Calculated properties

intermetallic NaHg2 in Fd-3m by r²SCAN → density of states within about 0.2 eV of the Fermi level 0.378 states/eV per atom
palladium zirconium silicide (Pd2ZrSi2) in I4/mmm by GGA-PBEsol → density of states within about 0.2 eV of the Fermi level 0.538 states/eV per atom, shear modulus (Hill average) 60.59 GPa, Young's modulus (Hill average) 163.1 GPa, elastic constant C11 221.5 GPa, elastic constant C12 138.4 GPa, elastic constant C13 150.9 GPa